Simulation summary

## Sc6AsS4 (001) (Cmcm), a half-occupied layer of Sc termination above S and Sc
r2SCAN results
tensile surface stress averaged over directions: -0.1 N/m

## CaLaCrTiO6 (Pc)
r2SCAN+U shifted to the HSE06 gap results
onset of direct absorption at 1 per μm: 4.12 eV
theoretical onset above band gap: 0.51 eV
onset of direct absorption at 10 per μm: 4.32 eV
direct absorption at 589 nm: 0.00 per μm
efficiency of an ideal solar cell 0.5 μm thick by direct absorption: 0.0 %

## RbSH·H2O (Cmc21)
HSE06 results
theoretical least direct gap: 4.87 eV
theoretical band gap with spin-orbit coupling: 4.87 eV

## Cs2Li2PaTe4 (C2/m)
r2SCAN+rVV10 results
field gradient Vzz (Cs): -4.49 ×10²¹ V/m²
field gradient's asymmetry (Cs): 0.07
quadrupole coupling size (Cs): 0.372 MHz
highest NQR line (Cs): 0.080 MHz
field gradient Vzz (Li): -0.035 ×10²¹ V/m²
field gradient's asymmetry (Li): 0.54

## Ga4Se3S (Cm), 2D form, layer count 2
HSE06@PBE results
remark: doubtful
surface electron affinity: 3.6 eV

## Ca2TeF2 (I4/mmm), for T = 300 K
r2SCAN results
lattice thermal conductivity (a): 4.5 W/(m K)
lattice thermal conductivity (b): 4.5 W/(m K)
lattice thermal conductivity (c): 3.0 W/(m K)

## ScNbFe2 (Fm-3m)
r2SCAN results
Neel temperature: 539 K
mean field temperature: 722 K
magnon bandwidth: 417 meV
fastest magnon speed: 78 km/s
slowest magnon speed: 58 km/s

## wurtz-stannite Ag2ZnSiS4
r2SCAN results
highest polar longitudinal frequency: 549 cm-1

## Ca2PdSi3 (P6/mmm)
r2SCAN results
wavelength (dip in reflectance): 700 nm
reflectance (dip in reflectance): 33 %

## Ca4TeS3 (I4/mmm)
TDDFT on the F centre (PBE0, in an embedded cluster) results
mean energy of the F centre's absorption band by TDDFT: 2.73 eV
photon energy of the lowest part of the F centre's band by TDDFT: 2.66 eV
splitting of the F centre's band by TDDFT: 0.10 eV

## Sr2Ru3O10 (P-1)
r2SCAN results
electron density of states mass: 6.2 m_e
effective density of conduction states at 300 K: 3.9e+20 per cm³
distance to the next conduction band of its spin: 0.01 eV
hole mass: 2.9 m_e
hole density of states mass: 6.4 m_e
effective density of valence states at 300 K: 4e+20 per cm³

## Ta3GaSi5 (131) (C2)
r2SCAN results
surface energy: 2.1 J/m²

## PdNi3Ga3Al (R3), neutral Ni on the Al site (NiAl), simulation box of 32 atoms
HISS results
density of states within about 0.4 eV of the Fermi level: 0.325 states/eV per atom

## CuIn3As2Se2 (P-4m2)
SG4 results
shear modulus (Hill average): 22.49 GPa
Young's modulus (Hill average): 59.89 GPa
elastic constant C11: 98.03 GPa
elastic constant C12: 32.67 GPa
elastic constant C13: 49.49 GPa
elastic constant C33: 74.24 GPa

## CdZn3Se4 (P-43m)
r2SCAN results
density: 5.36 g/cm³
energy above competing phases: 14 meV/atom
cohesive energy: 2.76 eV/atom

## PbMgF6 (R-3), conduction electrons
HSE06 + SOC results
Seebeck coefficient at 900 K (doping 1e+18 per cm³): -614 μV/K
Seebeck coefficient at 900 K (doping 1e+19 per cm³): -416 μV/K
Seebeck coefficient at 900 K (doping 1e+20 per cm³): -225 μV/K
Seebeck coefficient at 900 K (doping 1e+21 per cm³): -76 μV/K

## Ca3Ba on amorphous HfO2
r2SCAN results
remark: a learned potential made the glass; this method failed a lab check: effective work function on HfO₂
effective work function: 3.29 eV

## POF (Pna21)
r2SCAN+D3(BJ) results
lowest optical phonon at the zone centre (negative if imaginary): 24.53 cm⁻¹

## ZrCu2Zn3 (P6/mmm)
r2SCAN results
bulk modulus: 132 GPa

## Y6PSe3S2 (C2/m)
BEEF-vdW results
remark: doubtful: it includes the strain energy of another functional's geometry
formation energy: -1.9 eV per atom

## SrCuGe2 (Cmcm)
r2SCAN results
elastic constant (C44): 56.3 GPa
elastic constant (C55): 42.2 GPa

## SrLaZn2Si2 (0001) (P-3m1), ZnSi termination above La and, on the other side, Sr termination above ZnSi
r2SCAN results
mean surface energy: 1.01 J/m²
mean tensile surface stress averaged over directions: -0.6 N/m

## U2H2I3Br (P3m1)
r2SCAN+rVV10 results
electron density of states mass: 1.2 m_e
effective density of conduction states at 300 K: 3.4e+19 per cm³
distance to the next conduction band of its spin: 0.09 eV
distance to the conduction bottom of the other spin: 0.00 eV
hole mass: 9.6 m_e
hole density of states mass: 6.8 m_e

## BaPt3 (R-3m)
PBEsol results
remark: without LO-TO splitting
highest zone-center phonon frequency: 170 cm⁻¹